{"formula": "ScNi2Ga contact to SiGe (100)", "xc": "r2SCAN with HSE06 band edges", "remark": "this method failed its lab check", "φ_Bn [eV]": 0.41, "φ_Bp [eV]": 0.63}